Computed values

## Zn4InGaO7 in P63/mmc, uniaxially strained by +3% along [1-100]
PET-OMat-S (machine-learned potential) results
volume: 12.4 Å³ per atom

## Ca3Zn2Ga2 in Pbcm
r²SCAN results
mean Bader charge (Ca): 1.32 e
mean Bader charge (Zn): -0.68 e
mean Bader charge (Ga): -1.30 e